With r²SCAN+U, we obtain for FeGdGeO$_{5}$ [Pbam] a field gradient Vzz (Ge) of 3.01 ×10²¹ V/m², a field gradient's asymmetry (Ge) of 0.28, a quadrupole coupling size (Ge) of 14.3 MHz and a highest NQR line (Ge) of 2.36 MHz.
Calculations on positive charge carriers (holes) in Sc$_{2}$Ag$_{2}$Sr$_{3}$O$_{5}$S$_{2}$ [I4/mmm] with HSE06+SOC yield a Seebeck coefficient at 900 K (doping 1e+18 per cm³) of 710 μV/K, a Seebeck coefficient at 900 K (doping 1e+19 per cm³) of 512 μV/K, a Seebeck coefficient at 900 K (doping 1e+20 per cm³) of 314 μV/K and a Seebeck coefficient at 900 K (doping 1e+21 per cm³) of 119 μV/K.
With MS-PBEl, we obtain for PdS$_{2}$F [C222$_{1}$] an energy of formation of -0.47 eV per atom.
Calculations on AgCuNiF6 [P-1] with r²SCAN+U yield an energy above hull of 25 meV/atom and a density of 5.05 g/cm³.